Computed values

Compound; Symmetry; Case; Functional; Mean outward relaxation of the nearest neighbours around the defect [Å]; max. displacement of host atoms [Å]
Nb2TiAs; P1; neutral V_Nb defect (14-fold site), 32-atom cell; r2SCAN; -0.009; 0.296
FeMnTi2; Fm-3m; neutral Fe_Mn defect, 32-atom cell; r2SCAN; -0.003; 0.003
HfTa3Si2; Fmm2; neutral Hf-on-Ta antisite (next to 4 Hf, 4 Si and 7 Ta), 36-atom cell; r2SCAN; 0.014; 0.049
Sc3InAl4N8; Pm; neutral N vacancy (site 2 of 8), 48-atom cell; HSE06; -0.017; 0.081
GeGa4Se7; Pc; neutral V_Se defect (site 6 of 7), 48-atom cell; r2SCAN; -0.378; 0.487
Zn2Pd9V; P4/mmm; neutral vanadium-on-zinc antisite defect, 48-atom cell; r2SCAN; -0.033; 0.045
ZnN6; P1; neutral V_Zn defect, 28-atom cell; r2SCAN; 0.231; 0.814
RuLi4H6; R-3c; neutral V_H defect, 44-atom cell; HSE06; -0.007; 0.140
CuAg3I4; I-42m; neutral V_Cu defect, 32-atom cell; r2SCAN; -0.022; 0.161
AlIn5P6; Pmm2; neutral V_P defect (site 3 of 4), 24-atom cell; r2SCAN; -0.241; 0.432
Zn4AgPd5; P4/mmm; neutral V_Zn defect (site 2 of 2), 40-atom cell; r2SCAN; -0.044; 0.094
Al8NbHf3; R3m; neutral V_Hf defect (next to 12 Al and 4 Hf), 48-atom cell; r2SCAN; 0.012; 0.030
Al6CuNi3Pt2; Amm2; neutral V_Al defect (next to 6 Al, 4 Ni and 4 Pt), 24-atom cell; r2SCAN; -0.010; 0.097
InRh2P; Pmmn; neutral V_In defect, 32-atom cell; r2SCAN; 0.056; 0.078
GaCu2NiSc4; R-3m; neutral V_Ga defect, 32-atom cell; r2SCAN; 0.002; 0.111
Ga5RhLa; P4/mmm; neutral V_La defect, 28-atom cell; r2SCAN; -0.178; 0.298
TiRuCoGe; F-43m; neutral Ge-on-Co antisite, 32-atom cell; r2SCAN; 0.075; 0.116
AlMoSr2O6; Fm-3m; neutral V_Sr defect, 40-atom cell; r2SCAN; 0.047; 0.070
AlInZnO4; Cmcm; neutral In_Zn defect, 28-atom cell; r2SCAN; 0.100; 0.169
In3Co2Zr3; P31m; neutral Zr_Co defect, 24-atom cell; r2SCAN; 0.122; 0.174
Hf3MgN4; Pm-3m; neutral V_Mg defect, 32-atom cell; r2SCAN; 0.093; 0.093
CuAu2Ta; P4/mmm; neutral Au_Ta defect, 32-atom cell; r2SCAN; 0.021; 0.038
AlCsH2; Cmcm; neutral V_Cs defect, 64-atom cell; r2SCAN; 0.050; 0.257
Pt4Mo5; I4/mmm; neutral V_Mo defect (next to 6 Mo and 6 Pt), 27-atom cell; r2SCAN; -0.002; 0.178